- HfNb<sub>2</sub>O<sub>7</sub> (Pa-3, No. 205): PET-MAD-S 1.6+D3(BJ) (machine-learned potential) volume of the conventional unit cell 758.9 Å³, number of atoms in the cell 40
- FeCo<sub>3</sub>B<sub>2</sub> (Fmm2, No. 42): DFT-r2SCAN unit cell volume 209.7 Å³, number of formula units Z 4
- L12 VIr<sub>3</sub>: TM volume of the conventional unit cell (4 atoms) 54.95 Å³
- Nd<sub>10</sub>OSe<sub>14</sub> (I4<sub>1</sub>/acd, No. 142): vdW-DF3-opt2 cell volume (200 atoms) 5032 Å³, volume per atom 25.16 Å³
- La1 P2 Rh1 Ru1 (I-4m2, no. 119): DFT-HSE06 unit cell volume (Z = 2) 175.3 Å³
- KSrPdAg (Amm2): DFT-r2SCAN volume of the unit cell 241.4 Å³, number of atoms in the cell 8
- CaYLi<sub>2</sub>Ga<sub>2</sub> (P-3m1, No. 164): DFT-PBEsol unit cell volume (Z = 1) 130.5 Å³
- AlCu (P-1, No. 2): DFT-PBEsol unit cell volume (Z = 5) 137.2 Å³
- La<sub>5</sub>CoIn (P4/mmm, No. 123): DFT-r2SCAN volume of the conventional unit cell (7 atoms) 209.3 Å³
- YZrPt<sub>2</sub> (Amm2, No. 38): MACE-MPA-0 (machine-learned potential) unit-cell volume 167.3 Å³, number of atoms in the cell 8
- BaAg3F12 (R-3c): DFT-r2SCAN unit cell volume (hexagonal axes) 1390 Å³, number of formula units Z 6
- ZrNi<sub>4</sub>P<sub>2</sub> (P4<sub>2</sub>/mnm, No. 136): DFT-r2SCAN unit cell volume (14 atoms) 168.6 Å³
- Y<sub>4</sub>InSe<sub>3</sub> (I4/mmm, No. 139): DFT-r2SCAN volume of the unit cell (Z = 2) 409.1 Å³
- Cs<sub>2</sub>RbTlCl<sub>4</sub> (P2/m, No. 10): r2SCAN+rVV10 conventional cell volume 297.9 Å³, number of formula units Z 1, volume per atom 37.24 Å³
- MnCu<sub>3</sub> (Pm-3m, No. 221): DFT-r2SCAN conventional cell volume (4 atoms) 49.56 Å³
- Hg<sub>2</sub>SnF<sub>3</sub> (R-3m, No. 166): r2SCAN+rVV10 cell volume (hexagonal axes, Z = 6) 629.6 Å³, volume per atom 17.49 Å³
- Mg<sub>2</sub>ZnS<sub>3</sub> (Cc, No. 9): HSEsol unit cell volume (Z = 4) 511.0 Å³
- B1 ZrN: PET-OMAD-S (machine-learned potential) unit cell volume 94.22 Å³, number of atoms in the cell 8
- YInOSe<sub>2</sub> (P4/nmm, No. 129): DFT (LDA) cell volume V 201.7 Å³, number of atoms in the cell 10, volume per atom 20.17 Å³
- delafossite ScAgO2 (R-3m): DFT-r2SCAN unit cell volume (hexagonal axes, Z = 3) 166.4 Å³
- KAu<sub>4</sub>Sn<sub>6</sub> (Fddd, No. 70): DFT-r2SCAN unit cell volume 2172 Å³, number of formula units Z 8
- CsCl-type MnZn: DFT-r2SCAN unit cell volume 28.80 Å³, number of atoms in the cell 2
- CrRh<sub>2</sub>Te<sub>4</sub> (C2/m, No. 12): DFT-PBEsol unit cell volume 303.6 Å³, number of atoms in the cell 14
- Cs2AcNp3O12 (C2/m): r2SCAN+U conventional cell volume 646.9 Å³, number of formula units Z 2, volume per atom 17.97 Å³
- InAl5As6 (P3m1): DFT-PBEsol unit cell volume 284.0 Å³, number of atoms in the cell 12
- RuSnSi<sub>2</sub>As<sub>5</sub> (P-1, No. 2): r2SCAN+rVV10 cell volume V 398.5 Å³, number of formula units Z 2
- CrBSnO<sub>5</sub> (P3<sub>1</sub>21, No. 152): PBE+U cell volume (Z = 3) 319.0 Å³
- CdHg4Te5 (I-4): vdW-DF2 cell volume 814.3 Å³, number of formula units Z 2
- Y<sub>3</sub>In<sub>3</sub>Al<sub>2</sub>N<sub>8</sub> (Cm, No. 8): DFT (LDA) unit-cell volume (Z = 2) 381.7 Å³
- 3R-InSe: r2SCAN+rVV10 cell volume V (hexagonal axes) 353.2 Å³, number of formula units Z 6
- Ni<sub>3</sub>Au<sub>2</sub>Ag<sub>3</sub>Sn<sub>4</sub> (P2/m, No. 10): DFT-PBE unit cell volume 219.4 Å³, number of formula units Z 1
- IrPt<sub>5</sub>GeSi<sub>5</sub> (Pm, No. 6): DFT-PBE cell volume V 179.0 Å³, number of formula units Z 1